DFT results

r2SCAN run on PrPdSn [P-62m], (10-10) surface, ending in half a plane of PrPdSn over Sn finished: surface energy = 1.17 J/m2
sX-LDA run on AgIn2Te3I [Cm], (010) surface, 11.1 Å film (remark: doubtful: it includes the strain energy of another functional's geometry) finished: surface energy = 0.42 J/m2
r2SCAN+U+rVV10 run on rubidium nickel tribromide (RbNiBr3) [P63/mmc], (21-30) facet, top layer half a layer of Br, then Br (out of RbBr), Rb (out of RbBr), half a layer of Br, 2 Ni, 2 Br, RbBr, RbBr, 2 Br and 2 Ni finished: surface energy = 0.25 J/m2
r2SCAN+rVV10 run on CsNa8Br(0001) [R3m] finished: surface energy = 0.26 J/m2